Computed values

1. Ca₂AuN(041) surface (#63): DFT-PBE WF 2.64 eV
2. CsPd₅Pb₃(001) surface (#123): DFT-r2SCAN WF 1.18 eV